First-principles data

Formula, Space group, Method, S_vib at 50 K [J/(mol K)], S_vib at 100 K [J/(mol K)], S_vib at 200 K [J/(mol K)], S_vib at 298 K [J/(mol K)], S_vib at 600 K [J/(mol K)], S_vib at 1000 K [J/(mol K)]
calcium magnesium gallium nitride CaMg2Ga2N4, Cm, DFT-r2SCAN, 6.3, 32.4, 99.9, 160.2, 294.3, 403.2
ZnGaAsS, R3m, DFT-r2SCAN, 12.8, 40.0, 89.2, 124.0, 190.8, 241.2
BaZnP2O7, P-1, DFT-r2SCAN, 20, 63, 144, 210, 360, 487
ZrCuSiP, P4/nmm, DFT-r2SCAN, 4.8, 24.8, 68.4, 102.0, 167.6, 217.6